Simulation summary

DFT-r2SCAN predicts that Sc4PtGa3 (No. 25) (remark: metallic, and in good metals electrons carry most of the heat) has a B/G ratio of 1.91, a vl of 4.99 km/s, a transverse speed of sound of 2.77 km/s, an average acoustic velocity of 3.09 km/s, a Debye temperature (ΘD) of 343 K and a κL,min of 0.81 W/(m K).
DFT-r2SCAN predicts that Nb6SbTe (No. 200) (remark: metallic, and in good metals electrons carry most of the heat) has a B/G ratio of 1.96, a vl of 5.77 km/s, a transverse speed of sound of 3.18 km/s, an average acoustic velocity of 3.54 km/s, a Debye temperature (ΘD) of 400 K and a κL,min of 0.97 W/(m K).
r2SCAN+rVV10 predicts that C8H14N2O9Sr (No. 15) has a B/G ratio of 3.33, a vl of 4.42 km/s, a transverse speed of sound of 2.04 km/s, an average acoustic velocity of 2.30 km/s, a Debye temperature (ΘD) of 330 K and a κL,min of 1.1 W/(m K).
r2SCAN+U gives BaCo2(PO4)2 (P-3) a B/G ratio of 3.74, a vl of 5.36 km/s, a transverse speed of sound of 2.38 km/s, an average acoustic velocity of 2.69 km/s, a Debye temperature (ΘD) of 321 K and a κL,min of 0.91 W/(m K).
r2SCAN+U gives Mn2ZrO6 (No. 12) a B/G ratio of 2.01, a vl of 8.06 km/s, a transverse speed of sound of 4.41 km/s, an average acoustic velocity of 4.92 km/s, a Debye temperature (ΘD) of 661 K and a κL,min of 1.9 W/(m K).
r2SCAN+U predicts that CrTa2O5N (No. 1) has a B/G ratio of 2.06, a vl of 6.80 km/s, a transverse speed of sound of 3.69 km/s, an average acoustic velocity of 4.12 km/s, a Debye temperature (ΘD) of 548 K and a κL,min of 1.6 W/(m K).
r2SCAN+rVV10 gives Cr2TaS6 (C2/m) (remark: metallic, and in good metals electrons carry most of the heat) a B/G ratio of 1.86, a vl of 3.80 km/s, a transverse speed of sound of 2.12 km/s, an average acoustic velocity of 2.36 km/s, a Debye temperature (ΘD) of 263 K and a κL,min of 0.63 W/(m K).
r2SCAN+rVV10 gives Ni5AlTe2 (No. 139) (remark: metallic, and in good metals electrons carry most of the heat) a B/G ratio of 1.43, a vl of 3.58 km/s, a transverse speed of sound of 2.15 km/s, an average acoustic velocity of 2.38 km/s, a Debye temperature (ΘD) of 281 K and a κL,min of 0.69 W/(m K).